Simulation summary

At the DFT (r2SCAN) level, LiAcOBr2 in #129 shows an average volume of lithium atoms by Bader partitioning of 4.2 Å3, an average volume of actinium atoms by Bader partitioning of 22.8 Å3, an average volume of oxygen atoms by Bader partitioning of 13.9 Å3 and an average volume of bromine atoms by Bader partitioning of 38.4 Å3.

At the DFT (r2SCAN) level, Ti2RhN in #166 shows an average volume of titanium atoms by Bader partitioning of 9.0 Å3, an average volume of rhodium atoms by Bader partitioning of 20.4 Å3 and an average volume of nitrogen atoms by Bader partitioning of 10.9 Å3.

At the r2SCAN+U level, Cr(SeO3)F in P-1 shows an average volume of chromium atoms by Bader partitioning of 7.7 Å3, an average volume of selenium atoms by Bader partitioning of 13.4 Å3, an average volume of oxygen atoms by Bader partitioning of 13.3 Å3 and an average volume of fluorine atoms by Bader partitioning of 12.6 Å3.

According to DFT (r2SCAN), Mg2Pt9In in P4/mmm has an average volume of magnesium atoms by Bader partitioning of 4.9 Å3, an average volume of platinum atoms by Bader partitioning of 18.2 Å3 and an average volume of indium atoms by Bader partitioning of 12.7 Å3.